At the PBE level, Pd on 3-plane MgSe on InP(110) shows a Φ$_{Bn}$ of 1.06 eV, a common logarithm of the midgap density of states (DOS) of 12.80 per eV and cm² and a work of separation W$_{sep}$ of 0.936 J/m².